Calculated properties

| Formula | Symmetry | Method | Calculated absorption onset relative to the band gap [eV] | Direct-transition absorption onset at α = 10 × 10⁴ cm⁻¹ [eV] | Ideal PCE at 0.5 μm absorber thickness (direct transitions only) [%] |
|---|---|---|---|---|---|
| CsRbTe5 | No. 8 | r²SCAN+rVV10 shifted to the HSE06 gap | 0.34 | 1.38 | 22.0 |